DFT results

We ran r2SCAN meta-GGA on YAl3N4 [R3m] and found that its unit cell volume (hexagonal axes, Z = 3) is 291.2 Å³.
When VNbN2 [P4/mmm, no. 123] is calculated with GGA-PBEsol, the unit cell volume (Z = 1) is 38.36 Å³.
When B3PSb2 [P3m1, no. 156] is calculated with GGA-PBEsol, the unit cell volume is 94.65 Å³, the number of formula units Z is 1 and the volume per atom is 15.78 Å³.
When Pt3La [Pm-3m, no. 221] is calculated with r2SCAN meta-GGA, the unit cell volume is 74.84 Å³, the number of atoms in the cell is 4 and the volume per atom is 18.71 Å³.
When BaB2PbO6 [R-3] is calculated with r2SCAN meta-GGA, the unit cell volume (hexagonal axes, Z = 3) is 411.8 Å³ and the volume per atom is 13.73 Å³.
When NbWGeSi3 [Amm2] is calculated with GGA-PBE, the unit cell volume is 176.4 Å³ and the number of atoms in the cell is 12.
We ran r2SCAN+rVV10 on La2SnS5 [Pbam] and found that its unit cell volume is 359.8 Å³, its number of formula units Z is 2 and its volume per atom is 22.49 Å³.
When yttrium borate [R-3c, no. 167] is calculated with GGA-PBEsol, the unit cell volume (hexagonal axes, Z = 6) is 352.2 Å³.